{"compound": "La3BiTe3 (lanthanum bismuth telluride)", "space_group": "R-3", "method": "r²SCAN with spin–orbit coupling", "valence-band spin splitting [meV]": 0.00, "α (VB spin splitting) [eV Å]": 0.00, "conduction-band spin splitting [meV]": 0.00, "CB spin-splitting coefficient α [eV Å]": 0.00}
{"compound": "CaLaON", "space_group": "P4/mmm", "method": "r²SCAN with spin–orbit coupling", "valence-band spin splitting [meV]": 0.00, "α (VB spin splitting) [eV Å]": 0.00, "conduction-band spin splitting [meV]": 0.00, "CB spin-splitting coefficient α [eV Å]": 0.00}
{"compound": "Cs3Rb4AgF8 (cesium rubidium silver fluoride)", "space_group": "C2/m", "method": "r²SCAN with spin–orbit coupling", "valence-band spin splitting [meV]": 0.00, "α (VB spin splitting) [eV Å]": 0.00, "conduction-band spin splitting [meV]": 0.00, "CB spin-splitting coefficient α [eV Å]": 0.00}
{"compound": "Na3GaRh2O6", "space_group": "C2/m", "method": "r²SCAN with spin–orbit coupling", "valence-band spin splitting [meV]": 0.00, "α (VB spin splitting) [eV Å]": 0.00, "conduction-band spin splitting [meV]": 0.00, "CB spin-splitting coefficient α [eV Å]": 0.00}
{"compound": "CaHfF6 (calcium hafnium fluoride)", "space_group": "Cmme", "method": "r²SCAN with spin–orbit coupling", "valence-band spin splitting [meV]": 0.00, "α (VB spin splitting) [eV Å]": 0.00, "conduction-band spin splitting [meV]": 0.00, "CB spin-splitting coefficient α [eV Å]": 0.00}
{"compound": "thallium hexafluorophosphate", "space_group": "R-3", "method": "r²SCAN with spin–orbit coupling", "valence-band spin splitting [meV]": 0.00, "α (VB spin splitting) [eV Å]": 0.00, "conduction-band spin splitting [meV]": 0.00, "CB spin-splitting coefficient α [eV Å]": 0.00}
{"compound": "C13H23BN2", "space_group": "P21", "method": "r²SCAN with spin–orbit coupling", "valence-band spin splitting [meV]": 0.00, "conduction-band spin splitting [meV]": 0.00}
{"compound": "Rb2O2", "space_group": "Immm", "method": "r²SCAN with spin–orbit coupling", "valence-band spin splitting [meV]": 0.00, "α (VB spin splitting) [eV Å]": 0.00, "conduction-band spin splitting [meV]": 0.00, "CB spin-splitting coefficient α [eV Å]": 0.00}